First-principles data

compound; symmetry; case; method; remark; result
trigonal VInSbF6; P3, trigonal; +2% biaxial strain parallel to (0001), zero out-of-plane strain; PBEsol+U+SOC; -; magnetic moment 0.3 μ_B/atom
hexagonal Nb2MoB6; P6/mmm, hexagonal; -; r²SCAN; -; "modulus of rigidity 191 GPa; Young's modulus E 470 GPa; negative ratio of transverse to axial strain 0.23; ρ_calc 7.04 g/cm^3; K 287 GPa"
trigonal CoCu2Sn2; P3m1, trigonal; at 16 GPa; PBEsol; -; lowest optical phonon frequency at Γ (imaginary shown as negative) 117.6 cm^-1
rhombohedral Ca4CdPb2; R-3m, rhombohedral; -; OFR2; doubtful: it includes the strain energy of another functional's geometry; formation energy from the elements -0.5 eV atom⁻¹
MnCoPt2; P4/mmm; -; r²SCAN; -; bulk modulus B 192 GPa
orthorhombic IOF3; P2_12_12_1, orthorhombic; -; r²SCAN and r²SCAN+rVV10; signs depend on the cell's orientation; "r63 (ionic) -2.10 pm/V; r52 (ionic) -1.87 pm/V; r41 (ionic) -1.82 pm/V"
tetragonal Ba2Sr4Bi3O2; I4/mmm, tetragonal; -; r²SCAN+rVV10; -; V/N 32 A^3/atom
monoclinic SrPb2Br6; C2/m, monoclinic; -; r²SCAN+rVV10; -; "NN Pb–Br separation 2.94 Å; NN Sr–Br separation 3.05 Å"